DFT results

crystal; symmetry; system; functional; remark; top optical phonon [cm⁻¹]
LiYAuAl; F-43m, no. 216; -; LDA; without LO-TO splitting; 342
Ni2CuAl; I4/mmm, no. 139; -; HSE06; without LO-TO splitting; 317
Ba2Cd6BiSb; Amm2, no. 38; lattice fixed to that of Ba2In6BiSb; PET-OMat-S (machine-learned potential); without LO-TO splitting; 104
Ti4NbC4; I4/m, no. 87; -; r2SCAN; without LO-TO splitting; 672
HfZrS3Se; Cm, no. 8; -; r2SCAN+D3(BJ); without LO-TO splitting; 319
SrCa2Al; P4/mmm, no. 123; -; LDA; without LO-TO splitting; 221
Sr4OBr6; P63mc; -; r2SCAN+rVV10; without LO-TO splitting; 368
RuIn2; Fddd, no. 70; at p = 3 GPa; HSE06; without LO-TO splitting; 236
titanite (calcium titanium silicate); C2/c, no. 15; -; r2SCAN; without LO-TO splitting; 990
Na2MgTiS4; I-42m; -; PBEsol; without LO-TO splitting; 417
ScAuZnAl; F-43m; -; HSE06; without LO-TO splitting; 240
RuPSe; P2_1/c, no. 14; biaxially strained by +1.5% in the (001) plane; PBEsol; without LO-TO splitting; 374
Zr2Ru; I4/mmm, no. 139; -; PBEsol; without LO-TO splitting; 240
IrAsTe; Pmn2_1, no. 31; biaxially strained by -1% in the (100) plane; PBEsol; without LO-TO splitting; 278
niobium tin carbide MAX phase; P6_3/mmc, no. 194; -; r2SCAN; without LO-TO splitting; 622
SrGa2Sb2O7; R32, no. 155; -; r2SCAN; without LO-TO splitting; 889